Computed values

hybrid DFT (HSE06) gives rhombohedral CO3Sr (R3m) a volume of the conventional unit cell (hexagonal axes, 15 atoms) of 196.6 Å³ and a volume per atom of 13.11 Å³.

DFT (r2SCAN) predicts that orthorhombic BeCu2Se4Si (Pmn2_1) has a volume of the conventional unit cell (Z = 2) of 315.2 Å³ and a volume per atom of 19.70 Å³.

DFT (r2SCAN) gives rhombohedral AlLiS2 (R-3m) a volume of the conventional unit cell (hexagonal axes, 12 atoms) of 190.7 Å³.

DFT (r2SCAN) predicts that hexagonal Rh2Sc5 (P6_3/mmc) has a volume of the conventional unit cell (Z = 4) of 561.4 Å³ and a volume per atom of 20.05 Å³.

r2SCAN+U predicts that orthorhombic Al2BaO6V (Cmc2_1) has a volume of the conventional unit cell of 530.8 Å³ and a number of formula units Z of 4.

DFT (r2SCAN) gives Y3Co2Ga3 (Cmcm) a volume of the conventional unit cell of 628.5 Å³, a number of atoms in the cell of 32 and a volume per atom of 19.64 Å³.

r2SCAN+rVV10 predicts that monoclinic Ca2Ir2Si (C2/c) has a volume of the conventional unit cell of 399.4 Å³ and a number of formula units Z of 4.

PET-MAD-S 1.6 (machine-learned potential) gives InGaSe2 (I222) a volume of the conventional unit cell of 417.6 Å³, a number of formula units Z of 4 and a volume per atom of 26.10 Å³.